Simulation summary

1. C15 CaPt2 (space group Fd-3m): PBEsol + SOC resistivity rise at 300 K 0.35 % per K, resistivity at 77 K 6.2 μΩ cm, resistivity of 8nm wire along best of three axes at 300 K 50 μΩ cm, current weighted mean free path at 300 K 4.8 nm, Drude lifetime at 300 K 8.8 fs, electronic thermal conductivity by Wiedemann Franz at 300 K 23 W/(m K)
2. LiCa2NSe (space group P4/mmm): PET-MAD-S 1.6+D3(BJ) (machine-learned potential) formation energy -1.48 eV/atom
3. La2MgAlO6 (space group R-3): r2SCAN field gradient Vzz (La) 6.70 ×10²¹ V/m², field gradient's asymmetry (La) 0.00, quadrupole coupling size (La) 33.4 MHz, highest NQR line (La) 7.15 MHz, field gradient Vzz (Mg) 0.40 ×10²¹ V/m², field gradient's asymmetry (Mg) 0.00
4. Ti<sub>2</sub>AlN (0001)/YGa<sub>2</sub> (10-11): r2SCAN+rVV10 work of separation 3.32 J/m², shortest distance across 2.55 Å, contact potential 0.70 eV
5. CuPtCa<sub>3</sub> (space group Pmmn, orthorhombic): r2SCAN states at the Fermi level 0.49 per eV per atom
6. NbSnSe<sub>2</sub> (space group P6<sub>3</sub>/mmc, hexagonal): r2SCAN bulk modulus 66 GPa
7. Ag2SiS3 (space group P21/c), (10-1) surface: r2SCAN (remark: perhaps lowered by a distortion) surface energy 0.30 J/m2
8. ZnAg<sub>2</sub>SiS<sub>4</sub> (space group Pmn2<sub>1</sub>, orthorhombic): r2SCAN elastic constant (C11) 96.3 GPa, elastic constant (C12) 48.6 GPa, elastic constant (C13) 36.4 GPa, elastic constant (C22) 99.6 GPa, elastic constant (C23) 58.2 GPa, elastic constant (C33) 122 GPa
9. SiS<sub>2</sub>, (010) surface slab, about 12 Å thick, with tellurium in place of the outermost sulfur: HSE06 calculated smallest direct gap 2.705 eV
10. Al<sub>2</sub>AgLa<sub>2</sub> (space group C2/m, monoclinic): r2SCAN elastic constant (C46) 0.8 GPa
11. IrCaB (space group P-6m2, hexagonal): r2SCAN wavelength (dip in reflectance) 700 nm, reflectance (dip in reflectance) 21 %
12. Sn<sub>2</sub>Ge<sub>2</sub>Si<sub>3</sub> (space group R3m, rhombohedral), ε<sub>biax</sub> = +1.6% in the (0001) plane: GFN1-xTB (tight binding) energy relative to the unstrained cell 4.077 meV/atom, mean in-plane stress, positive in tension 1.599 GPa
13. C<sub>18</sub>H<sub>18</sub>ClN<sub>3</sub>O<sub>4</sub> (space group P1, triclinic): HSE06 calculated least direct gap 4.06 eV, calculated band gap with spin-orbit coupling 4.02 eV
14. SnLa<sub>4</sub>S<sub>3</sub> (space group I4/mmm, tetragonal): r2SCAN+rVV10 absorption of a small sphere in water (400 to 700 nm) 21 μm²/μm³, absorption of a small sphere in water (700 to 1350 nm) 15 μm²/μm³
15. UGa<sub>2</sub>BaBr<sub>8</sub> (space group P2/m, monoclinic): r2SCAN+U shifted to the HSE06 gap refractive index at 589 nm (at 40° from c) 1.93, refractive index at 589 nm (along b) 1.96, refractive index at 589 nm (at 42° from a) 2.04
16. CdNi<sub>4</sub>Dy (space group F-43m, cubic): r2SCAN (remark: metallic, and in good metals electrons carry most of the heat) bulk over shear modulus 2.15, longitudinal sound speed 4.88 km/s, transverse sound speed 2.61 km/s, mean sound speed 2.92 km/s, Debye temperature 360 K, minimum lattice thermal conductivity 0.97 W/(m K)
17. HgK<sub>2</sub>GeSe<sub>4</sub> (space group I-42m, tetragonal): PBEsol volume 27.0 Å³/atom
18. Co<sub>15</sub>Ti<sub>2</sub>Y<sub>2</sub> (space group R-3m, rhombohedral): r2SCAN nearest neighbours (Co–Co) 2.40 Å, nearest neighbours (Ti–Co) 2.53 Å, nearest neighbours (Y–Co) 2.88 Å
19. RuO(SO4) (space group C2/c): r2SCAN shifted to the HSE06 gap onset of direct absorption at 10 per μm 2.33 eV, direct absorption at 589 nm 0.00 per μm, efficiency of an ideal solar cell 0.5 μm thick by direct absorption 15.3 %
20. WRbF<sub>6</sub> (space group R-3, rhombohedral): r2SCAN+SOC (remark: doubtful: the cells may be in different spin or electronic states, so their differences needn't come from the stated change) density of states within about 0.2 eV of the Fermi level 1.347 states/eV per atom
21. a-Ge<sub>22</sub>Se<sub>19</sub>Te<sub>59</sub>: r2SCAN with HSE06's shift (remark: a learned potential made the glass) refractive index at 1550 nm 3.749
22. CoNiCsCl<sub>6</sub> (space group P312, trigonal): r2SCAN+U+rVV10 shifted to the HSE06 gap refractive index at long wavelengths 1.84, electronic permittivity 3.38, refractive index at 589 nm 1.91, birefringence at long wavelengths 0.043, birefringence at 589 nm 0.061, Abbe number 14
23. TaInNaCl<sub>6</sub> (space group P-31c, trigonal): r2SCAN+rVV10 formation energy -1.54 eV/atom
24. Sn<sub>2</sub>BaS<sub>5</sub> (0 1 0) (space group Pccn, orthorhombic), top layer a half-occupied layer of BaS, then S, from the bulk band edges: r2SCAN+rVV10 surface electron affinity 3.50 eV
25. BaSrIrO4 (space group I4mm): r2SCAN electrons per atom (filled shells, Ba 5p) 5.9, band centre from the Fermi level (filled shells, Ba 5p) -12.03 eV, electrons per atom (filled shells, Ir 5d) 6.7, band centre from the Fermi level (filled shells, Ir 5d) -3.84 eV, electrons per atom (filled shells, O 2p) 5.1, band centre from the Fermi level (filled shells, O 2p) -3.72 eV
26. Ba<sub>2</sub>FeB<sub>2</sub>O<sub>6</sub> (space group P-1, triclinic): r2SCAN+U shifted to the HSE06 gap refractive index at 589 nm (nearly perpendicular to the ab plane) 1.80, refractive index at 589 nm (at 51° from b) 1.89, refractive index at 589 nm (at 22° from a) 1.89
27. C<sub>17</sub>H<sub>23</sub>Cl<sub>2</sub>N<sub>3</sub>O<sub>2</sub>Zn (space group P1, triclinic): HSE06 calculated band gap 3.83 eV
28. PaIn<sub>2</sub>MnO<sub>6</sub> (space group R3, rhombohedral): HSE06 calculated band gap 0.07 eV
29. Er<sub>4</sub>Sb<sub>3</sub> (space group I-43d, cubic): r2SCAN+rVV10 field gradient Vzz (Sb) 7.95 ×10²¹ V/m², field gradient's asymmetry (Sb) 0.00, quadrupole coupling size (Sb) 104 MHz, highest NQR line (Sb) 31.3 MHz
30. 2H-WSe<sub>2</sub>, tungsten divacancy: r2SCAN (remark: v_W–v_W(-3) may not be converged) transition level above valence band (-2/-3) 1.17 eV
31. ScInIrO6 (space group P-31c): r2SCAN rms displacement at 298 K (O, c) 0.082 Å, rms displacement at 298 K (O, perpendicular to c) 0.075 Å
32. GaZn<sub>2</sub>RuBa (space group P4/mmm, tetragonal): r2SCAN width of hyperbolic range 0.00 eV, mean interband ε2 from 800 to 2500 nm 6.3